Simulation summary

According to r²SCAN+rVV10, Pd₂IrTe₄ (P2/m) has a net moment of 0.00 μB/formula unit. According to r²SCAN, SiSeS (P3₂21) has a net moment of 0.00 μB/formula unit. According to vdW-DF-cx, NbFeCoSi (F4̄3m) (remark: another spin order may be lower) has a net moment of 1.97 μB/formula unit. According to r²SCAN, Nd5Bi3 (P63/mcm) (remark: 4f moments left out) has a net moment of 0.00 μB/formula unit. According to r²SCAN, NaPd3Ge2 (P6/mmm) has a net moment of 0.00 μB/formula unit. According to r²SCAN, Pb₄ZnO₅ (I4̄) has a net moment of 0.00 μB/formula unit. At the r²SCAN level, LiBTe₂ (I4̄2d) shows a net moment of 0.00 μB/formula unit. At the r²SCAN level, AuTaCl₇ (P1) shows a net moment of 0.00 μB/formula unit. According to r²SCAN, BeB₂C₄ (Cm) has a net moment of 0.00 μB/formula unit. At the r²SCAN+U level, MnAlTi₅TaO₁₆ (P2) (remark: the magnetic order is undecided) shows a net moment of 3.00 μB/formula unit. At the r²SCAN level, La₃Ni₂PtAl₃ (P6̄2m) shows a net moment of 0.00 μB/formula unit. According to r²SCAN, (NH₄)₂Cd₄ClF₉ (P2₁/m) has a net moment of 0.00 μB/formula unit. According to AM05, Nb₃W₃Co₆Cu (Cm) (remark: doubtful: the run may have ended in a false, metastable or unconverged electronic or spin state) has a net moment of 0.02 μB/formula unit. At the r²SCAN+U level, LaMoO₃ (Cmcm) shows a net moment of 0.00 μB/formula unit. According to r²SCAN, Bi₅Cu₄S₁₀ (C2/m) has a net moment of 0.00 μB/formula unit. At the r²SCAN level, Sc₆Ni₁₂Cu₆Ga₁₄Ge (R3) shows a net moment of 0.00 μB/formula unit. At the r²SCAN level, BaGdAuSe3 (Cmcm) (remark: the magnetic order is undecided) shows a net moment of 0.00 μB/formula unit. At the r²SCAN level, HfTiMo (P3m1) (remark: the magnetic order is undecided) shows a net moment of 0.00 μB/formula unit. At the r²SCAN level, Ba₂Pt₉B₆ (P6/mmm) shows a net moment of 0.00 μB/formula unit. At the r²SCAN level, Ca₈InAl₂ (Immm) shows a net moment of 0.36 μB/formula unit. At the r²SCAN level, CdTaNbO₆ (P3) shows a net moment of 0.00 μB/formula unit. At the r²SCAN level, NaHF₂ (R3̄m) shows a net moment of 0.00 μB/formula unit. According to r²SCAN, Hf₂NbWN₂ (P4mm) has a net moment of 0.00 μB/formula unit. According to r²SCAN+rVV10, KLi₂(OH)₃ (P2₁/m) has a net moment of 0.00 μB/formula unit.